Pd8AuZn2 (C2/m, monoclinic) / r2SCAN meta-GGA / 450 nm reflectance 57 % / 550 nm reflectance 62 % / 633 nm reflectance 65 % / 650 nm reflectance 65 %
P-3m1 Sb2Te(0001) on Fm-3m MgO(100) / r²SCAN+rVV10 / d_min (film–substrate) 3.42 Å / interface dipole Δ 0.11 eV